DFT results

r²SCAN run on ZnAg₃Ca₃ in C2/m finished: theoretical E_g = 0.0 eV
r²SCAN run on InNiLa₂O₆ in P2₁/c (remark: the magnetic order is undecided) finished: net spin moment = 0.1 Bohr magnetons per atom
r2SCAN+rVV10 with HSE06 band edges run on Sr3AlAs3 in Cmce, As vacancy, site 16g at 0.16 0.2 0.62 (remark: further charges may be stable) finished: 0–0 transition energy for electron capture starting from charge state +2 = 1.09 eV, relaxation energy E_rel (electron capture, initial charge +2) = 0.42 eV, ⟨ħω⟩ (e⁻ capture, initial q = +2) = 23 meV, lower-bound estimate of the Huang–Rhys parameter S for electron trapping in charge state +2 = 18.2, configuration-coordinate crossing-point barrier for electron capture by the +2 charge state = 0.27 eV, vertical emission energy for radiative electron capture by the +2 state = 0.67 eV
SCAN+rVV10 run on alpha2-trititanium aluminide, +3.6% [11̄00]/[0001] shear strain finished: strain energy = 4.899 meV atom⁻¹, shear stress component = 2.410 GPa
r²SCAN run on Nb₄TaTi₃ in Immm finished: width of the energy range where the principal components of Re ε differ in sign = 0.00 eV, average interband dielectric loss factor ε″ over the 800–2500 nm band = 47
r²SCAN run on ordered Zr₀.₅Ti₀.₅Mn in P4/mmm finished: shear modulus μ = 33.4 GPa, elastic modulus = 87.6 GPa, Poisson's ratio σ = 0.31, density = 6.13 g/cm³, incompressibility K = 77.4 GPa, Ranganathan–Ostoja-Starzewski anisotropy index = 0.85
r²SCAN run on Ni₄YB in P6/mmm, biaxially strained by +0.5% in the (0001) plane finished: mean density of states in a window of roughly ±0.4 eV centred on E_F = 0.565 states/eV per atom, strain energy = 0.551 meV atom⁻¹, direction-averaged in-plane stress σ_ip (positive for tension) = 1.610 GPa
HSE run on BiLiGe₃Te₅ in R3m finished: theoretical direct band gap = 1.23 eV, theoretical band gap with SOC = 0.28 eV, theoretical SOC-corrected minimum direct gap = 0.40 eV
r²SCAN run on Hf₄YN₆ in C2/m finished: Wulff-averaged surface energy = 1.28 J m-2, surface area fraction of the dominant form on the equilibrium crystal shape = 55 %, equilibrium morphology flatness = 1.324, crystal elongation from the Wulff construction = 1, sphericity of the equilibrium crystal shape = 0.82, ΔE_f (5 nm particle) = -1.689 eV atom⁻¹
r2SCAN+U run on manganese(II) phosphate (Mn₃(PO₄)₂) in P1̄ finished: ΔH_f = -2.4 eV atom⁻¹; vs measured: Mn3(PO4)2 (phase not stated): formation enthalpy = -771 kcal/mol (298 K, precipitated)
HSE run on Be₂ZnSe₃ in Cc, zinc-on-selenium antisite defect (Zn(Se)), site at 0.1 0.42 0.37, multiplicity 4, Wyckoff letter a (remark: further charges may be stable) finished: charge-state transition level (+1/+2) referenced to the VBM = 1.48 eV, charge-state transition level (+1/+2) under the CBM = 2.06 eV, charge-state transition level (0/+1) referenced to the VBM = 1.95 eV, charge-state transition level (0/+1) under the CBM = 1.58 eV, charge-state transition level (-1/0) referenced to the VBM = 2.52 eV, charge-state transition level (-1/0) under the CBM = 1.01 eV
r2SCAN+rVV10 with HSE06 band edges run on R3̄m MgB₉N(101̄1) with an I4/mcm Ta₅Si₃(211) overlayer (remark: this method failed a lab check: a barrier's change between two metals on one substrate) finished: n-SBH = 0.912 eV, p-SBH = 1.44 eV
r2SCAN+rVV10 with HSE06 band edges run on Pbcn CaNb2O6(100) on Cmc21 Ge2ON2(100) finished: E_v(film) - E_v(substrate) = 2.26 eV, E_c(film) - E_c(substrate) = 3.09 eV
r²SCAN run on La3O2F5 in Pnma finished: occupation n_2p per F atom = 5.5, centre of gravity of the occupied F 2p states with respect to the top of the valence band = -3.22 eV
r²SCAN run on orthorhombic lanthanum titanium trioxide in Pnma, substitutional fluorine impurity at the oxygen site (F(O)) (5-fold site), 8.33% F-doped finished: unit-cell parameter a = 5.660 Å, b-axis lattice constant = 7.917 Å, unit cell dimension c = 5.573 Å, mean dopant-site bond length (CN = 2) = 2.163 Å, volume change per atom = 1.659 %
r2SCAN with HSE06's shift run on amorphous Sb22Te78 (remark: a learned potential made the glass) finished: refractive index at a wavelength of 1550 nm = 5.227